DFT results

According to r2SCAN meta-GGA, the 119Sn Mössbauer parameters of ScRh4Sn3 (No. 139) has a mean isomer shift against CaSnO3 or SnO2 of 1.42 mm/s.
At the r2SCAN meta-GGA level, the 119Sn Mössbauer parameters of La2Ir4InSn3 (No. 115) shows a mean isomer shift against CaSnO3 or SnO2 of 1.52 mm/s.